DFT results

Calculations on an orthorhombic Y3Pt(100) slab [Pnma] (terminated by Y over Pt) with r2SCAN yield a displacement of surface yttrium atoms away from the middle of the slab of -0.23 Å. Calculations on a triclinic NbSbF10(001) slab [P-1] (terminated by F over F) with r2SCAN+rVV10 yield a displacement of surface fluorine atoms away from the middle of the slab of -0.05 Å. With r2SCAN, we obtain for an orthorhombic Pd2B(100) slab [Pnnm] (terminated by a half-occupied layer of Pd over B, 2 Pd and B) a displacement of surface palladium atoms away from the middle of the slab of -0.21 Å. With r2SCAN, we obtain for a (10-11) slab of hexagonal Rh (rhodium metal) [P6_3/mmc] (terminated by a half-occupied layer of Rh over Rh and Rh) a displacement of surface rhodium atoms away from the middle of the slab of -0.17 Å. Calculations on a tetragonal HfRh4Zn2Ga(001) slab [P4/mmm] (terminated by a half-occupied layer of ZnGa over 2 Rh) with r2SCAN yield a displacement of surface zinc atoms away from the middle of the slab of -0.07 Å and a displacement of surface gallium atoms away from the middle of the slab of -0.40 Å. Calculations on a rhombohedral TlDyTe2(10-14) slab [R-3m] (terminated by Te over TlDy) with r2SCAN+rVV10 yield a displacement of surface tellurium atoms away from the middle of the slab of 0.03 Å. Calculations on a K2NiF4-type distrontium ruthenate(001) slab (terminated by O over Sr) with r2SCAN yield a displacement of surface oxygen atoms away from the middle of the slab of -0.01 Å. With r2SCAN+rVV10, we obtain for a monoclinic C12H6KN4O2S(010) slab [P2_1/m] (terminated by O over KC12N4H6S) a displacement of surface oxygen atoms away from the middle of the slab of -0.22 Å. With r2SCAN+rVV10, we obtain for a pyrite-type magnesium ditelluride(210) slab [Pa-3] (terminated by a half-occupied layer of Te over a half-occupied layer of Mg, a half-occupied layer of Te and Te) a displacement of surface tellurium atoms away from the middle of the slab of 0.00 Å. Calculations on a monoclinic NaPr2OsO6(11-3) slab [P2_1/c] (terminated by O over 2 O) with r2SCAN yield a displacement of surface oxygen atoms away from the middle of the slab of -0.18 Å. Calculations on a tetragonal HfNi2Si2(103) slab [I4/mmm] (terminated by Ni over Si) with r2SCAN yield a displacement of surface nickel atoms away from the middle of the slab of -0.28 Å.